[r2SCAN meta-GGA] monoclinic Na2Cu2SnS4 [C2/m]: real part of the dielectric function at 633 nm = 3.2, absorptive part ε2 of the complex permittivity for 633 nm light = 5.3
[r²SCAN+U] Sr4NiFe3O12 [Im-3m]: real part of the dielectric function at 633 nm = 3.1, absorptive part ε2 of the complex permittivity for 633 nm light = 3.9
[r2SCAN meta-GGA] Ba2AuSi3 [Fmmm]: real part of the dielectric function at 633 nm = 8.4, absorptive part ε2 of the complex permittivity for 633 nm light = 14
[r2SCAN meta-GGA] orthorhombic BaNiGa3 [Cmcm]: real part of the dielectric function at 633 nm = -7.8, absorptive part ε2 of the complex permittivity for 633 nm light = 13